At the PET-MAD-S 1.6 (machine-learned potential) level, Ga2AlB3N2P4 in #8 shows a unit cell volume (Z = 2) of 313.7 Å³ and a volume per atom of 13.07 Å³.

According to r²SCAN, K2Na5 in C2/c has a unit cell volume of 1329 Å³ and a number of formula units Z of 4.